| compound | space group | functional | remark | result |
|---|---|---|---|---|
| CsRb2TlBr4 | P2/m | r2SCAN+rVV10 | - | elastic constant C11 25.7 GPa; elastic constant C12 9.3 GPa; elastic constant C13 14.8 GPa; elastic constant C22 25.4 GPa; elastic constant C23 14.8 GPa; elastic constant C33 20.7 GPa |
| Hg2ZnTe3 | Cc | r2SCAN+rVV10 | - | elastic constant C46 -6.5 GPa |
| Ag2GeS3 | Cmc2_1 | r²SCAN | - | elastic constant C11 65.7 GPa; elastic constant C12 50.0 GPa; elastic constant C13 40.8 GPa; elastic constant C22 83.9 GPa; elastic constant C23 48.6 GPa; elastic constant C33 89.1 GPa |
| LaY2ScSe6 | R3 | r2SCAN+rVV10 and r2SCAN | - | elastic constant C15 3.2 GPa |
| Ca2Pt4AlSi3 | P-4m2 | r²SCAN | elastically unstable | elastic constant C11 181 GPa; elastic constant C12 81.8 GPa; elastic constant C13 124 GPa; elastic constant C33 209 GPa; elastic constant C44 58.7 GPa; elastic constant C66 -3.8 GPa |
| Ni2Pd3O8 | C2/m | r2SCAN+U | - | elastic constant C46 -7.5 GPa |
| TiRh2Au | P4/mmm | r²SCAN | - | elastic constant C11 327 GPa; elastic constant C12 162 GPa; elastic constant C13 175 GPa; elastic constant C33 326 GPa; elastic constant C44 145 GPa; elastic constant C66 134 GPa |
| Y8Si3PS4 | R-3m | r²SCAN | - | elastic constant C11 145 GPa; elastic constant C12 41.4 GPa; elastic constant C13 50.4 GPa; elastic constant C33 136 GPa; elastic constant C44 67.6 GPa; elastic constant C14 -14.5 GPa |
| La2CoAu | Amm2 | r²SCAN | - | elastic constant C11 68.0 GPa; elastic constant C12 51.9 GPa; elastic constant C13 51.2 GPa; elastic constant C22 78.4 GPa; elastic constant C23 52.0 GPa; elastic constant C33 95.9 GPa |
| HfAu6Zn6 | P6/mmm | r²SCAN | - | elastic constant C11 168 GPa; elastic constant C12 80.0 GPa; elastic constant C13 89.4 GPa; elastic constant C33 236 GPa; elastic constant C44 26.8 GPa |
| NiAl3 | Pnma | r²SCAN | - | elastic constant C44 88.4 GPa; elastic constant C55 78.7 GPa; elastic constant C66 66.7 GPa |
| Mg4TeSe2S | P-4m2 | r2SCAN+rVV10 and r2SCAN | - | elastic constant C11 78.2 GPa; elastic constant C12 29.6 GPa; elastic constant C13 43.6 GPa; elastic constant C33 56.2 GPa; elastic constant C44 23.3 GPa; elastic constant C66 11.5 GPa |